Computed values

CsTlY<sub>2</sub>S<sub>4</sub> (#187), T/K = 600 | r2SCAN+rVV10 | heat-carrier mean free path (median) 4.8 nm | median group velocity v<sub>g</sub> of the heat carriers 2.2 km s⁻¹ | median lifetime of heat-carrying phonons 2.5 ps
strontium selenate (#63), T/K = 300 | r²SCAN | heat-carrier mean free path (median) 19 nm | median group velocity v<sub>g</sub> of the heat carriers 2.9 km s⁻¹
stannite-type copper manganese tin sulfide, T/K = 300 | r²SCAN | heat-carrier mean free path (median) 140 nm | median group velocity v<sub>g</sub> of the heat carriers 2.4 km s⁻¹ | median lifetime of heat-carrying phonons 54 ps
MnTi<sub>2</sub>GeO<sub>6</sub> (#146), T/K = 300 | r2SCAN+U | heat-carrier mean free path (median) 6.2 nm | median group velocity v<sub>g</sub> of the heat carriers 2.9 km s⁻¹ | median lifetime of heat-carrying phonons 1.7 ps
CsDyS2 (R-3m), at 300 K | r2SCAN+rVV10 | heat-carrier mean free path (median) 28 nm | median group velocity v<sub>g</sub> of the heat carriers 1.9 km s⁻¹ | median lifetime of heat-carrying phonons 13 ps
Ca<sub>3</sub>AlN<sub>3</sub> (#64), T/K = 300 | r²SCAN | heat-carrier mean free path (median) 30 nm | median group velocity v<sub>g</sub> of the heat carriers 3.8 km s⁻¹ | median lifetime of heat-carrying phonons 7.3 ps
α-Bi(SeO<sub>3</sub>)Cl, T/K = 300 | r²SCAN | heat-carrier mean free path (median) 17 nm | median group velocity v<sub>g</sub> of the heat carriers 1.5 km s⁻¹ | median lifetime of heat-carrying phonons 10 ps
NiAl2S4 (P4122), at 300 K | r²SCAN | heat-carrier mean free path (median) 160 nm | median group velocity v<sub>g</sub> of the heat carriers 4.3 km s⁻¹ | median lifetime of heat-carrying phonons 35 ps
Gd2O3 (R-3c), at 600 K | r²SCAN | heat-carrier mean free path (median) 39 nm | median group velocity v<sub>g</sub> of the heat carriers 2.6 km s⁻¹ | median lifetime of heat-carrying phonons 12 ps
Y<sub>2</sub>Ti<sub>2</sub>O<sub>5</sub>Se<sub>2</sub> (#139), T/K = 600 | r²SCAN | heat-carrier mean free path (median) 5.2 nm | median group velocity v<sub>g</sub> of the heat carriers 2.9 km s⁻¹ | median lifetime of heat-carrying phonons 2.0 ps
Ag2CdZn3Ga2S8 (P1), at 300 K | r²SCAN | heat-carrier mean free path (median) 140 nm | median group velocity v<sub>g</sub> of the heat carriers 2.1 km s⁻¹ | median lifetime of heat-carrying phonons 61 ps
Cu<sub>2</sub>CdSnSe<sub>2</sub>S<sub>2</sub> (#42), T/K = 300 | r²SCAN | heat-carrier mean free path (median) 220 nm | median group velocity v<sub>g</sub> of the heat carriers 2.1 km s⁻¹ | median lifetime of heat-carrying phonons 92 ps
MnSnTeO<sub>6</sub> (#163), T/K = 600 | r2SCAN+U | heat-carrier mean free path (median) 19 nm | median group velocity v<sub>g</sub> of the heat carriers 2.9 km s⁻¹ | median lifetime of heat-carrying phonons 5.4 ps
MnFeGe (P-3m1), at 300 K | r²SCAN | heat-carrier mean free path (median) 7.6 nm | median group velocity v<sub>g</sub> of the heat carriers 2.6 km s⁻¹ | median lifetime of heat-carrying phonons 2.8 ps
monoclinic strontium orthosilicate, T/K = 600 | r²SCAN | heat-carrier mean free path (median) 6.8 nm | median group velocity v<sub>g</sub> of the heat carriers 2.8 km s⁻¹ | median lifetime of heat-carrying phonons 2.1 ps
InSnSe (#164), T/K = 300 | r2SCAN+rVV10 | heat-carrier mean free path (median) 34 nm | median group velocity v<sub>g</sub> of the heat carriers 1.5 km s⁻¹ | median lifetime of heat-carrying phonons 21 ps
GdCuO2 (P63/mmc), at 600 K | r²SCAN | heat-carrier mean free path (median) 57 nm | median group velocity v<sub>g</sub> of the heat carriers 2.8 km s⁻¹ | median lifetime of heat-carrying phonons 18 ps
ordered ZnTe<sub>0.5</sub>Se<sub>0.5</sub> (#122), T/K = 300 | r2SCAN+rVV10 | heat-carrier mean free path (median) 120 nm | median group velocity v<sub>g</sub> of the heat carriers 2.1 km s⁻¹ | median lifetime of heat-carrying phonons 57 ps
SrTi(BO<sub>3</sub>)<sub>2</sub> (#148), T/K = 600 | r²SCAN | heat-carrier mean free path (median) 7.2 nm | median group velocity v<sub>g</sub> of the heat carriers 3.2 km s⁻¹ | median lifetime of heat-carrying phonons 2.2 ps
Ba<sub>2</sub>SrF<sub>6</sub> (#71), T/K = 300 | r²SCAN | heat-carrier mean free path (median) 42 nm | median group velocity v<sub>g</sub> of the heat carriers 2.3 km s⁻¹ | median lifetime of heat-carrying phonons 15 ps
strontium thioaluminate (#70), T/K = 600 | r²SCAN | heat-carrier mean free path (median) 24 nm | median group velocity v<sub>g</sub> of the heat carriers 2.8 km s⁻¹ | median lifetime of heat-carrying phonons 7.7 ps
Ni3V2O8 (Cmce), at 300 K | r2SCAN+U | heat-carrier mean free path (median) 80 nm | median group velocity v<sub>g</sub> of the heat carriers 3.6 km s⁻¹ | median lifetime of heat-carrying phonons 21 ps
InSbS<sub>4</sub> (#10), T/K = 600 | r2SCAN+rVV10 | heat-carrier mean free path (median) 26 nm | median group velocity v<sub>g</sub> of the heat carriers 2.9 km s⁻¹ | median lifetime of heat-carrying phonons 7.7 ps
CaAsP (#6), T/K = 300 | r²SCAN | heat-carrier mean free path (median) 23 nm | median group velocity v<sub>g</sub> of the heat carriers 2.6 km s⁻¹ | median lifetime of heat-carrying phonons 7.6 ps